Simulation summary

Crystal & Space group & System & Functional & Remark & Result \\
\hline
trigonal Cs2LiInF6 & P-3m1 & +2.25% shear strain between [11-20] and [0001] & DFT-PBEsol & - & lowest zone-centre optic mode frequency (negative when imaginary) 39.51 cm-1 \\
monoclinic NbAs2 & C2/m & - & rev-vdW-DF2 & - & lowest zone-centre optic mode frequency (negative when imaginary) 126.8 cm-1 \\
tetragonal RbK4CuO2S & P4/mmm & - & HISS+SOC & - & lowest zone-centre optic mode frequency (negative when imaginary) 53.89 cm-1 \\
cubic ReMo2Mn & F-43m & - & DFT-r2SCAN & not the ground state; doubtful & lowest zone-centre optic mode frequency (negative when imaginary) 168.2 cm-1 \\
rhombohedral CsAu2RhCl6 & R-3 & - & DFT-r2SCAN & - & lowest zone-centre optic mode frequency (negative when imaginary) 31.07 cm-1; mean clamped-ion dielectric constant 4.106; mean long-wavelength refractive index 2.026 \\
cubic Cu3AsSe4 & P-43m & at 0.5 GPa & DFT (LDA) & - & lowest zone-centre optic mode frequency (negative when imaginary) 59.10 cm-1 \\
C11b Cr2Al & - & -0.8% biaxial strain in the (110) plane & MACE-MPA-0 (machine-learned potential) & - & lowest zone-centre optic mode frequency (negative when imaginary) 174.5 cm-1 \\
tetragonal PtCu8 & I4/mmm & - & PET-OMat-S (machine-learned potential) & - & lowest zone-centre optic mode frequency (negative when imaginary) 113.2 cm-1 \\
rhombohedral GaAl2B2Sb5 & R3m & -1% uniaxial strain along [0001] & DFT-r2SCAN & - & lowest zone-centre optic mode frequency (negative when imaginary) 39.42 cm-1 \\
orthorhombic YSc2InN4 & Pmmm & - & DFT-PBEsol & - & lowest zone-centre optic mode frequency (negative when imaginary) 105.9 cm-1 \\
ZnIn2SnO6 & R-3 & - & DFT-PBEsol & - & lowest zone-centre optic mode frequency (negative when imaginary) 103.8 cm-1 \\
monoclinic SrBiS2Cl & C2/m & - & DFT-r2SCAN & - & lowest zone-centre optic mode frequency (negative when imaginary) 21.40 cm-1; mean clamped-ion dielectric constant 5.034; mean long-wavelength refractive index 2.244 \\